{"formula": "Cs4TlCl5", "sg": "I4", "xc": "r2SCAN+SOC", "unit cell volume [Å³]": 820.0, "number of formula units Z": 2}